First-principles data

| Crystal | Symmetry | Method | Result |
|---|---|---|---|
| Ti5Co4Ag | P4/mmm | PET-OMat-S (machine-learned potential) | unit cell volume 140.6 Å³; number of formula units Z 1 |
| Ca₃Ni₇Si₂ | R3̄m, No. 166 | PBEsol | cell volume V (hexagonal axes) 515.4 Å³; number of atoms in the cell 36; volume per atom 14.32 Å³ |
| C₅Nb₂Ta₄ | C2/m, No. 12 | LDA | unit cell volume 256.1 Å³; number of formula units Z 2 |
| vacancy-ordered double perovskite dicesium tin hexaiodide | - | r2SCAN+rVV10 | unit cell volume (36 atoms) 1566 Å³ |
| I₆In₂LaNa | R3, No. 146 | PET-OMAD-S (machine-learned potential) | volume of the unit cell (hexagonal axes) 1285 Å³; number of atoms in the cell 30; volume per atom 42.85 Å³ |
| IrNbO₇Ta | Cm, No. 8 | r2SCAN+rVV10 | unit cell volume (Z = 6) 810.0 Å³ |
| cubic cadmium(II) selenide | F4̄3m, No. 216 | r2SCAN+rVV10 | cell volume 227.2 Å³; number of atoms in the cell 8 |
| LaLuNbO₈Ta | P2, No. 3 | MACE-MPA-0 (machine-learned potential) | volume of the unit cell 158.3 Å³; number of atoms in the cell 12 |